VHf7Sr8N16 (space group C2/m) was studied in r²SCANh, where its largest atomic magnetic moment equals 0.85 Bohr magnetons and its volume magnetization μ_0M equals 0.00 T.
Within DFT (r2SCAN), Ag5Zn7 (space group C2/m) is found to have a volume of 15.4 Å³ per atom.
Hf8ReOs7 (space group Pm-3m) (spin-orbit: if heavy) was studied in the Boltzmann equation for a metal (on r²SCAN's electron-phonon coupling, with PBEsol's spin-orbit correction), where its phonon-limited electrical resistivity at 300 K (r2SCAN, including any spin-orbit correction) equals 3.72 uOhm cm, its r2SCAN electron-phonon resistivity at 300 K in the lowest-resistivity direction, including any SOC correction equals 3.72 uOhm cm, its ρ_max/ρ_min over directions (r2SCAN, SOC-corrected where applicable) equals 1.00, its electron MFP at 300 K (r²SCAN, incl. SOC correction if any) equals 73.5 nm, its electron mean free time in the Drude model at 300 K equals 79.2 fs and its ρ(300 K) for 8 nm × 8 nm wire (r2SCAN, SOC-corrected where applicable) equals 34.4 uOhm cm.
ThPd3K2S6 (space group Fmmm) was studied in r²SCAN+rVV10, where its K 3p PDOS per atom integrated over occupied states equals 6.0, its normalized first moment of the occupied K 3p projected density of states about the VBM equals -13.36 eV, its Pd 4d PDOS per atom integrated over occupied states equals 8.9, its normalized first moment of the occupied Pd 4d projected density of states about the VBM equals -2.58 eV, its Th 6d PDOS per atom integrated over occupied states equals 2.4 and its Th 5f PDOS per atom integrated over occupied states equals 0.6.
Hf2CoAl3 (space group P63/mmc) was studied in DFT (r2SCAN), where its on-site magnetic moment m_Hf equals 0.19 Bohr magnetons and its on-site magnetic moment m_Co equals 1.20 Bohr magnetons.
Pt2Rh2La5 (space group Cmce) was studied in DFT (r2SCAN), where its real relative permittivity (n² − k²) at 633 nm equals -2.7 and its imaginary part of the dielectric constant at a wavelength of 633 nm equals 17.
Within DFT (r2SCAN), europium dicarbide (space group I4/mmm) is found to have a modulus of rigidity (G) of 30.1 GPa, a Young's modulus (Y) of 76.9 GPa, a Poisson ratio (ν) of 0.28, a ρ of 5.82 g/cc, a K of 56.3 GPa and an A_U of 8.6.
Within DFT (r2SCAN), Au2IrY3 (space group P4/mmm) is found to have a λ_dip (reflectance) of 490 nm and a R at the reflectance dip of 33 %.
Within DFT (r2SCAN), MoRuRhIr (space group Pmmm) is found to have an electronic density of states N(E_F) with SO coupling of 0.57 per eV per atom.
Within r²SCAN+U+rVV10, Rb3NaV2Cl9 (space group C2/m) is found to have an effective electron mass at 19° to the [101] direction of 5.6 m_e and an electron mass parallel to the b-axis of 45 m_e.
AlAg3Y4 (space group P4/mmm) was studied in DFT (r2SCAN), where its phonon energy at which the cumulative resistivity at 77 K reaches 50% of its total equals 7.0 meV.
Within r²SCAN+rVV10, ErCaCsCl6 (space group P312) is found to have a nearest-neighbour Er–Cl distance of 2.61 Å, a nearest-neighbour Ca–Cl distance of 2.72 Å and a nearest-neighbour Cs–Cl distance of 3.43 Å.
La2Ti2O7 (space group Cmc21) was studied in DFT (r2SCAN), where its single-crystal elastic constant C44 equals 46.2 GPa, its single-crystal elastic constant C55 equals 120 GPa and its single-crystal elastic constant C66 equals 75.4 GPa.
KRu2P4O14 (space group P-1) was studied in DFT (r2SCAN), where its volume magnetization μ_0M equals 0.13 T and its degree of spin polarisation at the Fermi energy equals -100 %.
Within hybrid DFT (HSE06), the v_{P} (q = 0) defect (4-fold site) in CaP4 (space group P21/c) (30-atom supercell, Ca-rich conditions) is found to have an energy of formation of 1.03 eV.
CdAlSiN3 (space group P21) (+1.5% biaxial strain in the (100) plane) was studied in hybrid DFT (HSE06), where its calculated smallest direct gap equals 3.999 eV, its strain energy per atom equals 6.126 meV/atom and its mean in-plane stress (negative in compression) equals 5.749 GPa.
The (001) face of MnNb2Zr3Ge3 (space group Pmmn) was studied in DFT (r2SCAN), where its γ_surf equals 1.80 J m-2.
Within DFT (r2SCAN), Pb2CaBa3O6 (space group P-3m1) is found to have a m_e* (DOS) of 0.95 m_e, a conduction-band effective DOS at 300 K of 2.3e+19 per cm³, an energy difference between the first and second conduction bands of 1.78 eV, a hole eff. mass of 3.7 m_e, a density-of-states mass m_d* for holes of 5.6 m_e and a 300 K effective density of valence-band states N_V of 3.3e+20 per cm³.
NaMnO2 (space group Pmmn) (at 600 K) was studied in r²SCAN+U, where its median v_g (heat carriers, lowest-κ direction) equals 3.1 km s⁻¹ and its κ-weighted median phonon lifetime for transport along the least conductive direction equals 4.7 ps.
Sn4PdIr3Sr2 (space group P-4m2) was studied in DFT (r2SCAN), where its electronic density of states N(E_F) with SO coupling equals 0.67 per eV per atom.
Within r²SCAN+rVV10, ScY2LaS6 (space group R3) is found to have a Sc NQCC (absolute value) of 0.723 MHz and a position of the highest-frequency peak in the scandium NQR spectrum of 0.155 MHz.
Within DFT (r2SCAN), Na2Cu2PoO6 (space group C2/m) is found to have a hull distance of 49 meV/atom, a cohesive energy of the solid of 3.74 eV per atom, a ρ of 5.51 g/cc and a spin-orbit-corrected formation energy per atom of -1.026 eV per atom.
Within r²SCAN and r²SCAN+rVV10, scandium(III) telluride (space group R-3) is found to have an ε(0) of 22.9.
Within r²SCAN+rVV10 with HSE06 band edges, the N_{Se} defect in Ge3SeS2 (space group P21/m) (at the chemical potential limit most favorable to the defect) is found to have a ΔH_f (E_F = E_VBM + E_g/2) of 1.17 eV.
Within DFT (r2SCAN), strontium zinc oxysulfide (space group Cmc21) is found to have a Pugh ratio (K/G) of 2.00, a longitudinal sound velocity of 5.07 km s⁻¹, a transverse sound velocity of 2.78 km s⁻¹, an average sound velocity of 3.09 km s⁻¹, a Debye characteristic temperature of 342 K and a minimum phonon thermal conductivity of 0.82 W/(m·K).
Within r²SCAN+rVV10, C12H8Br2CoN4 (space group Pnnm) is found to have a hole effective mass along c of 1.9 m_e and a m_h* along a of 19 m_e.
Within r²SCAN+rVV10, Eu2PI (space group R-3m) is found to have a vibrational Helmholtz energy A_vib at 50 K of 21 meV/atom, a vibrational Helmholtz energy A_vib at 100 K of 14 meV/atom, a vibrational Helmholtz energy A_vib at 200 K of -14 meV/atom, a vibrational Helmholtz energy A_vib at 298 K of -53 meV/atom, a vibrational Helmholtz energy A_vib at 600 K of -218 meV/atom and a vibrational Helmholtz energy A_vib at 1000 K of -496 meV/atom.
Within AMSET without the carriers' screening of phonons (r²SCAN's bands fitted to HSE06's, with spin-orbit coupling), TlGaTe2 (space group I4/mcm) is found to have a μ_h (AMSET, 600 K) of 8 cm2/V·s, an AMSET power factor S²σ at optimal hole doping at 600 K of 4.3 μW/(cm K²), a Seebeck coefficient calculated with AMSET at 600 K and a hole concentration of 10¹⁹ cm⁻³ of 376 μV K⁻¹, a peak p-type ZT at 600 K with an assumed lattice thermal conductivity of 0.21, a hole drift mobility along the second-best axis at T = 600 K from AMSET of 10 cm2/V·s and an intrinsic hole–polar-phonon scattering rate at 600 K of 339.5 per ps.
Within r²SCAN with HSE06 band edges, As on Se's site in chalcopyrite AgAlSe2 (space group I-42d) is found to have an unpaired-spin count for q = +1 of 0.00, an unpaired-spin count for q = 0 of 1 and an unpaired-spin count for q = -1 of 0.00.
Within PET-MAD-S 1.6+D3(BJ) (machine-learned potential), MoSrBa2O6 (space group Fm-3m) (remark: without LO-TO splitting) is found to have a top zone-centre optical mode of 949 1/cm.
Within DFT (r2SCAN), Ni2EuGe2 (space group I4/mmm) is found to have a reflectance (λ = 450 nm) of 39 %, a reflectance (λ = 550 nm) of 37 %, a reflectance (λ = 633 nm) of 43 % and a reflectance (λ = 650 nm) of 45 %.
GaZn4La2Si3 (space group P-4m2) was studied in DFT (r2SCAN), where its La 5d PDOS per atom integrated over occupied states equals 2.4, its occupied La 5d band center relative to the Fermi level equals -3.32 eV, its La 4f PDOS per atom integrated over occupied states equals 0.2, its occupied La 4f band center relative to the Fermi level equals -1.87 eV, its Zn 3d PDOS per atom integrated over occupied states equals 9.9 and its occupied Zn 3d band center relative to the Fermi level equals -8.22 eV.